DFT results

Q: What does r²SCAN+U give for Mn₃O₄F₂ in Cm, no. 8?
A: The electron mass (along b) is 3.4 m_e, the electron mass (at 4° from the normal to the ab plane) is 5.9 m_e and the electron mass (at 4° from a) is 6.2 m_e.

Q: What does r²SCAN+rVV10 give for NaHg₂InS₄ in I-42m, no. 121?
A: The electron mass (in the ab plane) is 0.15 m_e and the electron mass (along c) is 0.16 m_e.

Q: What does r²SCAN+rVV10 give for SrHBr₃ in Pna2₁, no. 33?
A: The electron mass (along b) is 0.34 m_e, the electron mass (along c) is 0.38 m_e and the electron mass (along a) is 0.41 m_e.

Q: What does r²SCAN+rVV10 give for LiPuBr₆ in C2/m, no. 12?
A: The electron mass (at 4° from c) is 46 m_e.

Q: What does r²SCAN+rVV10 give for Pb(NH₃)₂Br₂ in C2/m, no. 12?
A: The electron mass (along b) is 0.29 m_e, the electron mass (at 18° from [10−1]) is 1.1 m_e and the electron mass (at 24° from [101]) is 14 m_e.

Q: What does r2SCAN give for BaCe₂ZnN₄ in Cmcm, no. 63?
A: The electron mass (along a) is 3.0 m_e, the electron mass (along c) is 20 m_e and the electron mass (along b) is 32 m_e.

Task: estimate the r²SCAN+rVV10 result for KSrCdBr₅ in C2/c, no. 15.
Answer: electron mass (along b) 0.43 m_e, electron mass (at 8° from [101]) 0.45 m_e and electron mass (at 3° from [10−1]) 0.48 m_e

Q: What does r2SCAN give for NaEuGeO₄ in Pnma, no. 62?
A: The electron mass (along b) is 10 m_e and the electron mass (along c) is 32 m_e.

Task: estimate the r2SCAN result for GeSiON₂ in Cm, no. 8.
Answer: electron mass (at 15° from [101]) 0.42 m_e, electron mass (at 8° from [10−1]) 0.47 m_e and electron mass (along b) 0.50 m_e

Task: estimate the r²SCAN+rVV10 result for CsCl₄ in P2₁/c, no. 14.
Answer: electron mass (along b) 47 m_e

Q: What does r²SCAN+U give for K₂GeVF₆ in P-1, no. 2?
A: The electron mass (along [1−1−1]) is 0.55 m_e, the electron mass (at 8° from a) is 2.5 m_e and the electron mass (at 8° from [01−1]) is 2.5 m_e.

Q: What does r2SCAN give for Li₂CeCu₂S₄ in C2/m, no. 12?
A: The electron mass (along b) is 8.6 m_e.

Q: What does r2SCAN give for Cu4O(AsO4)2 in Pnma?
A: The electron mass (along b) is 3.6 m_e and the electron mass (along a) is 15 m_e.

Task: estimate the r2SCAN result for Ba₆ZnRu₂O₁₂ in C2/m, no. 12.
Answer: electron mass (along b) 6.1 m_e and electron mass (along c) 19 m_e

Task: estimate the r2SCAN result for magnesium metastannate in Pnma, no. 62.
Answer: electron mass (along b) 0.31 m_e, electron mass (along c) 0.31 m_e and electron mass (along a) 0.34 m_e

Task: estimate the r²SCAN+rVV10 result for Na₂HgOBr₂ in Cmcm, no. 63.
Answer: electron mass (along c) 0.46 m_e, electron mass (along b) 0.60 m_e and electron mass (along a) 0.72 m_e

Q: What does r²SCAN+U give for GdCrVO6 in Cc?
A: The electron mass (along b) is 5.5 m_e and the electron mass (normal to the bc plane) is 5.7 m_e.

Task: estimate the r²SCAN+rVV10 result for DyErAg₂Te₄ in Cmm2, no. 35.
Answer: electron mass (along c) 0.32 m_e, electron mass (along b) 0.62 m_e and electron mass (along a) 1.2 m_e

Q: What does r²SCAN+U give for LiCr(PO4)F in P-1?
A: The electron mass (along c) is 1.0 m_e and the electron mass (at 21° from the normal to the bc plane) is 22 m_e.

Q: What does r²SCAN+rVV10 give for TlPbI₂Cl in Cmcm, no. 63?
A: The electron mass (along c) is 0.39 m_e, the electron mass (along b) is 0.49 m_e and the electron mass (along a) is 0.51 m_e.

Q: What does r²SCAN+rVV10 give for PbS₂O₃ in Pbca, no. 61?
A: The electron mass (along c) is 1.0 m_e, the electron mass (along a) is 1.2 m_e and the electron mass (along b) is 2.6 m_e.

Task: estimate the r2SCAN result for Ca₄HfN₄ in P-1, no. 2.
Answer: electron mass (at 9° from [1−10]) 0.38 m_e, electron mass (at 14° from [111]) 0.43 m_e and electron mass (at 11° from [11−1]) 0.58 m_e

Task: estimate the r2SCAN result for Li₃GaP₂ in Ibam, no. 72.
Answer: electron mass (along b) 0.29 m_e, electron mass (along c) 0.41 m_e and electron mass (along a) 0.46 m_e